Q: What does DFT-r2SCAN give for CrAgO4 in Cmcm?
A: The E(best non-AM order) − E(best AM order) is -3.8 meV per magnetic atom.